Computed values

Compound	Symmetry	System	Functional	Polarization extinction ratio (PER) of the wire grid at 365 nm [dB]	TM transmittance of the wire-grid polarizer at 365 nm [%]
CuIr2Te4	Fd-3m	-	Meep, on r2SCAN	23.4	65
Pt7VO16	C2/m	gap: HSE06, wavelength: 365, period: 100, width: 30, height: 150	Meep, on r2SCAN+U with the gap of HSE06	14.6	74
Li5Ag4Sb3	P3m1	-	Meep, on r2SCAN	46.0	61
TaVP4	C2/m	-	Meep, on r2SCAN	61.1	57
LaRu3B2	P6/mmm	-	Meep, on r2SCAN	39.5	63
HfAu	P4/mmm	-	Meep, on r2SCAN	17.1	68
FeTa3S6	P6322	-	Meep, on r2SCAN+rVV10	24.2	68